Simulation summary

Compound; Symmetry; Theory; DOS(E_F) [per eV per atom]
La4YMg3; P4/mmm; r2SCAN; 0.80
Re2Yb3O10; C2/m, monoclinic; r2SCAN; 0.94
Ti3Ni12Si; P4/mmm; r2SCAN; 0.11
In5La4Sr; P4/mmm, tetragonal; r2SCAN; 0.49
PtZr2Si; Amm2, orthorhombic; r2SCAN; 0.88
SnInNi4Ba2; P-3m1, trigonal; r2SCAN; 0.69
Sn4InPt3Ba2; P-4m2, tetragonal; r2SCAN; 0.40
Fe4YSi2; Pnnm, orthorhombic; r2SCAN; 0.42
Bi2La4SeS; Imma, orthorhombic; r2SCAN+rVV10; 0.36
Al2Ga4Mg3; C2/m, monoclinic; r2SCAN; 0.27
Sn3AgSr3; C2/m, monoclinic; r2SCAN; 0.26
PtRhRuW; Pmmm, orthorhombic; r2SCAN; 0.76
PdNiSrAs2; I4/mmm, tetragonal; r2SCAN; 0.45
Cu2V2Ca3P4; P-3m1, trigonal; r2SCAN; 0.32
AlZnSc; Imma, orthorhombic; r2SCAN; 0.73
Mn2Te3; C2/m, monoclinic; r2SCAN+rVV10; 0.31